Calculated properties

r2SCAN+U gives CsCr2OsO6 (cesium chromium osmium oxide) (space group No. 182) a B0 of 58 GPa.
r2SCAN+rVV10 gives NaW2SbO8 (space group No. 1) a B0 of 46 GPa.
r2SCAN+U+rVV10 predicts that MnMo2O8 (manganese molybdenum oxide) (space group No. 2) has a B0 of 44 GPa.
r2SCAN gives Nb2SnC MAX phase (space group No. 194) a B0 of 170 GPa. In experiments on Nb2SnC (P63/mmc), the bulk modulus is 180 GPa (MAX phase).